Simulation summary

Crystal, Space group, Theory, Total spin moment [μB per formula unit]
lithium hexafluorobismuthate, R-3, r2SCAN, 0.00
BaFeSO, P2_1/m, HSE06, 0.00